Calculated properties

rhombohedral CaSc2Au4Al (R-3m, rhombohedral)
functional: r2SCAN
⟨V_Bader⟩(Ca): 13.3 Å3
⟨V_Bader⟩(Sc): 11.2 Å3
⟨V_Bader⟩(Au): 28.2 Å3
⟨V_Bader⟩(Al): 9.3 Å3

monoclinic TiTa6W2 (C2/m, monoclinic)
functional: r2SCAN
⟨V_Bader⟩(Ti): 10.9 Å3
⟨V_Bader⟩(Ta): 17.4 Å3
⟨V_Bader⟩(W): 20.8 Å3

Li2ThTe3 (C2/m)
functional: r2SCAN+rVV10
⟨V_Bader⟩(Li): 4.4 Å3
⟨V_Bader⟩(Th): 23.5 Å3
⟨V_Bader⟩(Te): 47.8 Å3

orthorhombic CaZnGeO4 (Cmcm, orthorhombic)
functional: r2SCAN
⟨V_Bader⟩(Ca): 11.5 Å3
⟨V_Bader⟩(Zn): 11.2 Å3
⟨V_Bader⟩(Ge): 7.9 Å3
⟨V_Bader⟩(O): 14.7 Å3

CsBa2SnS4 (Cmcm)
functional: r2SCAN+rVV10
⟨V_Bader⟩(Cs): 41.0 Å3
⟨V_Bader⟩(Ba): 28.2 Å3
⟨V_Bader⟩(Sn): 21.9 Å3
⟨V_Bader⟩(S): 37.8 Å3

monoclinic ordered VGa0.75Al0.25 (Pm, monoclinic)
functional: r2SCAN
⟨V_Bader⟩(V): 12.7 Å3
⟨V_Bader⟩(Ga): 17.3 Å3
⟨V_Bader⟩(Al): 13.1 Å3

orthorhombic silicon (Cmcm, orthorhombic)
functional: r2SCAN
⟨V_Bader⟩(Si): 22.1 Å3

KBa2ReO6 (P21/c)
functional: r2SCAN
⟨V_Bader⟩(K): 16.8 Å3
⟨V_Bader⟩(Ba): 24.4 Å3
⟨V_Bader⟩(Re): 8.5 Å3
⟨V_Bader⟩(O): 14.8 Å3